Formula & Space group & Case & Theory & Remark & Defect formation energy [eV] \\
\hline
Cs1 Mg1 Rb1 Sn1 & Amm2, #38 & neutral vacancy on the Mg sublattice (V$_{\mathrm{Mg}}$), 32-atom simulation cell, with respect to the elemental phases & optB86b-vdW & doubtful: it includes the strain energy of another functional's geometry & 1.4 \\
MgCdGe2As4 & I-4 & neutral As vacancy, As-rich & r2SCAN+rVV10 & - & 2.2 \\
Cu1 Fe1 Sb1 & P4/nmm, #129 & neutral vacancy on the Cu sublattice (V$_{\mathrm{Cu}}$), in the copper-rich limit & DFT (r2SCAN) & - & 0.3 \\
Ca2Au3Zn4Sn & P-4m2 & neutral B interstitial, 30-atom cell, from the pure elements & BEEF-vdW & doubtful: it includes the strain energy of another functional's geometry & 2.2 \\
C1 N1 Si1 Ti3 & P-3m1, #164 & neutral interstitial B atom (B$_{\mathrm{i}}$), 48-atom simulation cell, with respect to the elemental phases & DFT (PBEsol) & doubtful & 1.0 \\
In5Ga3P6As2 & Pm & neutral P vacancy (site 1 of 6), 32-atom cell, from the pure elements & MS0 & doubtful: it includes the strain energy of another functional's geometry & 2.3 \\
Sc3SiS2 & Immm & neutral S interstitial, 30-atom cell, from the pure elements & DFT (PBEsol) & - & 1.4 \\
C1 N4 Ti3 V2 & I4mm, #107 & neutral vacancy on the vanadium sublattice (v$_{\mathrm{V}}$) (next to 6 N), 50-atom simulation cell, with respect to the elemental phases & hybrid DFT (HSE06) & doubtful: it includes the strain energy of another functional's geometry & 1.2 \\
O8 Ru1 Ti3 & Immm, #71 & neutral vacancy on the O sublattice (V$_{\mathrm{O}}$), Wyck. 8m, x/a = 0.24, y/b = 0, z/c = 0.2, O-rich chemical potentials & DFT (r2SCAN) & - & 3.7 \\
F2 La2 O1 Se1 & R-3m, #166 & neutral vacancy on the F sublattice (V$_{\mathrm{F}}$), Wyckoff 6c, x = 0, y = 0, z = 0.04, fluorine-rich & DFT (r2SCAN) & - & 6.2 \\
α-Fe$_{6}$Ga$_{5}$ & - & neutral vacancy on the Ga sublattice (V$_{\mathrm{Ga}}$), Wyckoff 4i, x = 0.12, y = 0, z = 0.47, gallium-rich growth & DFT (r2SCAN) & - & 1.4 \\
Sn3Ge7 & Imm2 & neutral Ge vacancy (site 3 of 7), 30-atom cell, Sn-rich & MACE-MPA-0 (machine-learned potential) & - & 1.8 \\